Calculated properties

Within r2SCAN, a (11-20)-oriented FePt2Au surface (R-3m) (slab thickness = 6.9 Å) is found to have a computed bandgap energy of 0.0 eV.